First-principles data

Cr3Ru (Immm)
functional: HSE06 hybrid DFT
calculated band gap: 0.00 eV
observed: Cr3Ru (Cr3Si type, Pm-3n): band gap = 0 eV (a metal, no gap)

Zn<sub>11</sub>SnTe<sub>8</sub>Se<sub>4</sub> (No. 1)
functional: HSE06 hybrid DFT
calculated band gap: 1.65 eV